According to r²SCAN+rVV10, Tl$_4$PbCl$_6$ in R$\bar{3}$c has an occupation n_6s per Tl atom of 1.9, a band center ε_6s − E$_{VBM}$ of occupied Tl states of -3.36 eV, an occupation n_6p per Tl atom of 0.7, an occupation n_6s per Pb atom of 1.9, a band center ε_6s − E$_{VBM}$ of occupied Pb states of -6.01 eV and an occupation n_6p per Pb atom of 1.3.
According to r²SCAN+rVV10, IrSeBr in P3m1 has an ab-plane hole mass of 0.94 mₑ and a c-axis hole effective mass of 1.3 mₑ.
At the r2SCAN level, Ba$_2$PtAg in P2$_1$/m shows a real permittivity ε′ at 633 nm of -0.13 and an ε″(633 nm) of 12.
According to r2SCAN, Ti$_3$C$_2$N in Immm has a shear modulus of 214 GPa, an elastic modulus (E) of 510 GPa, a Poisson's coefficient ν of 0.19, a density of 5.08 g/cm3, an incompressibility K of 276 GPa and a universal anisotropy factor A$_U$ of 0.00.